Computed values

compound	space group	method	result
BaAl2S4	P4/nbm	r2SCAN+rVV10	mean on site force constant (Ba) 68 N/m; mean on site force constant (Al) 218 N/m; mean on site force constant (S) 143 N/m
BaBiIO2	No. 63	r2SCAN meta-GGA	mean on site force constant (Ba) 93 N/m; mean on site force constant (Bi) 230 N/m; mean on site force constant (O) 132 N/m; mean on site force constant (I) 34 N/m
Cr2MnNiO6	No. 146	r2SCAN+U	mean on site force constant (Ni) 208 N/m; mean on site force constant (Mn) 455 N/m; mean on site force constant (Cr) 365 N/m; mean on site force constant (O) 243 N/m
Al4O8Si	No. 12	r2SCAN meta-GGA	mean on site force constant (Al) 407 N/m; mean on site force constant (Si) 460 N/m; mean on site force constant (O) 327 N/m
perovskite HoO3Sc	-	r2SCAN meta-GGA	mean on site force constant (Ho) 229 N/m; mean on site force constant (Sc) 282 N/m; mean on site force constant (O) 181 N/m
HNaS	No. 11	r2SCAN meta-GGA	mean on site force constant (Na) 29 N/m; mean on site force constant (H) 141 N/m; mean on site force constant (S) 171 N/m
Br5KSn2	No. 140	r2SCAN+rVV10	mean on site force constant (K) 18 N/m; mean on site force constant (Sn) 58 N/m; mean on site force constant (Br) 44 N/m
Tl2BeBr4	P21/m	r2SCAN+rVV10	mean on site force constant (Tl) 22 N/m; mean on site force constant (Be) 115 N/m; mean on site force constant (Br) 61 N/m